First-principles data

| Crystal | Space group | Theory | Isochoric heat capacity (50 K) [J/(mol K)] | Isochoric heat capacity (100 K) [J/(mol K)] | Isochoric heat capacity (200 K) [J/(mol K)] | Isochoric heat capacity (298 K) [J/(mol K)] | Isochoric heat capacity (600 K) [J/(mol K)] | Isochoric heat capacity (1000 K) [J/(mol K)] | experimental value |
|---|---|---|---|---|---|---|---|---|---|
| tetragonal TmAgTe2 | - | r²SCAN+rVV10 | 56.8 | 84.4 | 95.6 | 97.6 | 99.2 | 99.6 | - |
| Ca2In2S5 | P-3m1 | r²SCAN+rVV10 | 54.9 | 122.4 | 185.4 | 205.2 | 219.6 | 222.3 | - |
| IrP2 (iridium diphosphide) | P21/c | DFT-r2SCAN | 7.2 | 24.3 | 49.8 | 61.2 | 71.1 | 73.5 | - |
| YGe2 | Cmmm | DFT-r2SCAN | 28.5 | 54.3 | 68.4 | 71.7 | 74.1 | 74.7 | - |
| SrNiCoF6 | P-31c | r²SCAN+U | 40.5 | 98.1 | 167.4 | 194.4 | 216.0 | 221.4 | - |
| MnVF5 | C2/c | r²SCAN+U | 31.5 | 75.6 | 124.6 | 146.3 | 166.6 | 171.5 | - |
| TlInS2 (thallium indium sulfide) | R-3m | DFT-r2SCAN | 42.0 | 69.6 | 89.6 | 94.8 | 98.4 | 99.2 | - |
| EuAl3(BO3)4 (europium aluminium borate) | C2 | DFT-r2SCAN | 24 | 82 | 208 | 292 | 414 | 462 | - |
| C5H6O4 | P-1 | r²SCAN+rVV10 | 34 | 70 | 112 | 147 | 234 | 294 | - |
| PdCrO2 | R-3m | r²SCAN+U | 10.8 | 28.4 | 56.0 | 73.2 | 91.6 | 96.8 | - |
| LaMn2Ge2 | I4/mmm | DFT-r2SCAN | 38.5 | 83.0 | 111.5 | 118.5 | 123.0 | 124.0 | - |
| BaPd2S4 | P21/m | DFT-r2SCAN | 49.0 | 95.2 | 141.4 | 157.5 | 170.1 | 172.9 | - |
| NbVP | Pnma | DFT-r2SCAN | 8.7 | 30.6 | 55.5 | 64.8 | 72.0 | 73.8 | - |
| cristobalite-like GeSe2 | I-42d | r²SCAN+rVV10 | 28.5 | 48.6 | 65.4 | 70.2 | 73.5 | 74.4 | GeSe2 (phase not stated): heat capacity = 71.2 J/(mol K) (298.15 K) |
| β-indium(III) iodate (In(IO3)3) | - | r²SCAN+rVV10 | 60 | 126 | 205 | 248 | 299 | 315 | - |
| FeIn(AsO4)2 | I-4m2 | r²SCAN+U | 34 | 98 | 179 | 220 | 271 | 288 | - |